Computed values

Task: estimate the DFT-HSE06 result for tetragonal ULi₄O₅ [I4/m].
Answer: conventional cell volume (Z = 2) 198.3 Å³

Q: What does HSE06+D3 give for InSiTe3 [R-3]?
A: The conventional cell volume (hexagonal axes) is 868.2 Å³, the number of atoms in the cell is 30 and the volume per atom is 28.94 Å³.

Q: What does PW91 give for orthorhombic zirconium silicate (ZrSiO₄) [Cmmm]?
A: The conventional cell volume (Z = 2) is 126.4 Å³.

Task: estimate the DFT-PBE result for rhombohedral Al₂Li₃ [R3̄m].
Answer: conventional cell volume (hexagonal axes) 242.2 Å³ and number of atoms in the cell 15

Q: What does DFT-PBEsol give for ordered Hf₀.₅Zr₀.₅O₂ [P2₁/m]?
A: The conventional cell volume (12 atoms) is 132.2 Å³ and the volume per atom is 11.02 Å³.

Q: What does r2SCAN+rVV10 give for monoclinic GaIn₆GdSe₂₀ [P2₁]?
A: The conventional cell volume (Z = 2) is 1577 Å³.

Task: estimate the MACE-MPA-0 (machine-learned potential) result for orthorhombic Ir₄LaSrGe₄ [Cmmm].
Answer: conventional cell volume (20 atoms) 384.8 Å³ and volume per atom 19.24 Å³

Q: What does DFT-r2SCAN give for hexagonal CrBa₃S₅ [P6₃/mcm]?
A: The conventional cell volume (18 atoms) is 449.5 Å³.

Q: What does DFT-PBE give for monoclinic EuK₂GeSe₅ [P2₁/c] (remark: it relaxed far from the starting structure)?
A: The conventional cell volume (Z = 4) is 1082 Å³ and the volume per atom is 30.06 Å³.

Q: What does DFT-HSE06 give for trigonal MgCa₂H₆ [P3̄m1]?
A: The conventional cell volume (9 atoms) is 93.49 Å³ and the volume per atom is 10.39 Å³.

Q: What does HISS give for PtGe2 [Pnnm]?
A: The conventional cell volume (Z = 2) is 103.6 Å³ and the volume per atom is 17.26 Å³.

Q: What does DFT-r2SCAN give for LuCu4Al [Cmmm]?
A: The conventional cell volume (12 atoms) is 175.6 Å³ and the volume per atom is 14.63 Å³.

Task: estimate the r2SCAN+rVV10 result for In4AsP3 [I-42m].
Answer: conventional cell volume 417.9 Å³ and number of formula units Z 2

Q: What does DFT-PBEsol give for Pb6S5Se [P2/m]?
A: The conventional cell volume (Z = 1) is 312.4 Å³.

Q: What does SCAN+rVV10 give for tetragonal HgRb₂GeSe₄ [I4̄2m]?
A: The conventional cell volume (16 atoms) is 467.1 Å³.

Q: What does DFT (LDA) give for tetragonal SnPb₃O₄ [I4mm]?
A: The conventional cell volume (32 atoms) is 601.1 Å³ and the volume per atom is 18.78 Å³.